Computed values

Sc5Hf3N8 (R-3m); r2SCAN; conventional cell volume (hexagonal axes, 48 atoms): 548.6 Å³
B3LiN6Sr4 (Im-3m); r2SCAN; conventional cell volume: 414.0 Å³; number of atoms in the cell: 28
Pd2Y (P6/mmm); r2SCAN; conventional cell volume (Z = 1): 60.39 Å³
CrB-type vanadium monoboride (Cmcm); PBEsol; conventional cell volume: 71.35 Å³; number of formula units Z: 4; volume per atom: 8.919 Å³
Cs2HgSn3Se8 (P212121); PBE; conventional cell volume (Z = 4): 2116 Å³
Ca2NH (calcium nitride hydride) (Fd-3m); r²SCAN+D3(BJ); conventional cell volume (Z = 16): 998.4 Å³
GaH4Li4 (I4/m); PBEsol; conventional cell volume (18 atoms): 174.1 Å³; volume per atom: 9.672 Å³
AuIn2Mg2PdZr2 (P-4m2); SCAN+rVV10; conventional cell volume (Z = 1): 153.9 Å³
Sc2Se2Te (Immm); WC; conventional cell volume (Z = 2): 257.8 Å³
B8Hf3Sc (P6/mmm); PBEsol; conventional cell volume (12 atoms): 116.9 Å³; volume per atom: 9.740 Å³
SeOClF (Pca21); r²SCAN+D4; conventional cell volume: 325.3 Å³; number of formula units Z: 4
AlF6RbSn (P1); r2SCAN (remark: doubtful); conventional cell volume (9 atoms): 140.9 Å³
O11SrTa4 (P6322); r2SCAN; conventional cell volume (Z = 2): 419.8 Å³; volume per atom: 13.12 Å³
D022 NbPd3; PBEsol; conventional cell volume: 119.8 Å³; number of formula units Z: 2
Ba3S6Sc2 (I4/mmm); PBE; conventional cell volume (22 atoms): 625.4 Å³
ordered Sn0.25Si0.75O2 (Cmmm); rigid-ion Morse (force field); conventional cell volume (24 atoms): 220.6 Å³; volume per atom: 9.191 Å³
ordered Ta0.5Nb0.5P (P4/mmm); PBE; conventional cell volume: 65.06 Å³; number of atoms in the cell: 4
BClF4Ra (Pmn21); r2SCAN; conventional cell volume (14 atoms): 246.8 Å³
AlIn3NP3 (Cm); GFN1-xTB (tight binding); conventional cell volume: 358.1 Å³; number of atoms in the cell: 16
BaIn2KNb4O12 (R-3m); r2SCAN; conventional cell volume (hexagonal axes): 795.0 Å³; number of atoms in the cell: 60
Al2HfCN2 (I4/mmm); SevenNet-l3i5 (machine-learned potential); conventional cell volume: 122.4 Å³; number of formula units Z: 2
CdHgSeTe (Pmm2); r2SCAN; conventional cell volume: 129.1 Å³; number of formula units Z: 1; volume per atom: 32.28 Å³
Mo2Si8TaW (Pmmm); optB88-vdW; conventional cell volume (12 atoms): 169.2 Å³
CrNiS2 (P-3m1); r2SCAN; conventional cell volume (4 atoms): 58.00 Å³